Within r²SCAN+rVV10, Mo3 S4 Se2 [P3m1] is found to have a unit cell volume (9 atoms) of 175.2 Å³.
Au2 Bi1 In5 Ni2 [P3m1] was studied in PBEsol (remark: doubtful: it relaxed to a cell whose proportions differ from the given one's by over 8%), where its unit cell volume (Z = 1) equals 206.4 Å³ and its volume per atom equals 20.64 Å³.
Ba24 C1 Ge7 O40 [I-4m2] was studied in r2SCAN, where its cell volume equals 2461 Å³ and its number of atoms in the cell equals 144.
C2 La1 Li1 N4 [P2_1/m] was studied in HSE06, where its unit cell volume (Z = 2) equals 204.3 Å³.